skutterudite Ru$_{4}$BaSb$_{12}$ by r²SCAN => ε$_{2}$^inter(3 eV) 25, ε$_{2}$^inter(5 eV) 9.6
Sr2VO(PO4)2 (Cc) by r2SCAN+U => effective DOS N$_{v}$ (T = 300 K) 6.9e+20 cm^-3, separation of the two highest valence bands in the VBM spin channel 0.02 eV, absolute energy difference between the majority- and minority-spin VBMs 0.96 eV
Fe$_{5}$CaO$_{7}$ (Cmcm) by r2SCAN+U => electron effective mass along [100] 17 m_e, electron effective mass along b 22 m_e
amorphous Hf46Al44La5Si5 oxide by r2SCAN+rVV10 (remark: a learned potential made the glass; this method failed its lab check; its conductivities tend to be low) => κ$_{AF}$(600 K) 1.01 W/(m K)
AgKBr$_{6}$ (P$\bar{1}$) by r2SCAN+rVV10 => atomic volume 33.3 Å³ per atom
C$_{4}$H$_{20}$Cl$_{6}$Ir$_{2}$O$_{6}$ (P$\bar{1}$), +3% strain applied along the [100] axis by HSE12 => calculated minimum direct band gap 4.313 eV
trisodium orthovanadate (P$\bar{1}$) by r²SCAN => formation enthalpy -2.35 eV/atom; vs expt.: Na3VO4 (phase not stated): formation enthalpy = -420 kcal/mol (298 K)
AlGa$_{4}$Zn (C2/c) by r²SCAN => plasma frequency 7.70 eV, root mean square (RMS) electron velocity on the Fermi surface 10.6 ×10⁵ m/s, ρ$_{0}$ × λ 9.55 ×10⁻¹⁶ Ω m², ω$_{p}$,min 6.76 eV, max. plasma freq. 8.71 eV, figure of merit ρλ along the optimal transport axis 7.82 ×10⁻¹⁶ Ω m²
NiBi$_{2}$SrSe$_{5}$ (Cmcm) by r²SCAN => density 6.74 g/cm3, E$_{compound}$ − E$_{competing}$ phases 60 meV per atom, cohesive energy 3.41 eV/atom
ThAuRbSe$_{3}$ (Cmcm) by r2SCAN+rVV10 => minimum gold–selenium bond distance d$_{min}$ 2.59 Å, minimum thorium–selenium bond distance d$_{min}$ 2.92 Å, minimum rubidium–selenium bond distance d$_{min}$ 3.42 Å
perovskite-type Rh$_{3}$LuB by r²SCAN => formation enthalpy -0.85 eV/atom
ordered InTe$_{0.5}$Se$_{0.5}$ (P1) by LDA (VWN) => calculated E$_{gap}$ 0.31 eV
cubic VSrO$_{3}$ (Pm$\bar{3}$m), Sr(3d) photoemission peak, reference: strontium, in space group 225 by r²SCAN => BE relative to E$_{F}$ 132.79 eV, core-level shift -1.41 eV, core-level shift excluding final-state screening -2.55 eV, screening contribution to the core-level shift 1.15 eV
Mo$_{5}$Nb$_{5}$Si$_{6}$ (Cm), (20$\bar{3}$) surface by r²SCAN => γ$_{surf}$ 2.66 J/m²
CaTaNO2 (P4mm) by SevenNet-0+D3(BJ) (machine-learned potential) (remark: doubtful: it relaxed to a cell whose proportions differ from the given one's by over 8%) => formation enthalpy -2.40 eV/atom
Ga$_{2}$Ag$_{2}$Te$_{3}$Se (C2) by r2SCAN and r2SCAN+rVV10 => max. EO coefficient r$_{ij}$ 8.07 pm/V, (n³r)_max 234 pm/V, maximum electro-optic figure of merit n³r/ε (ε along the field) 19.8 pm/V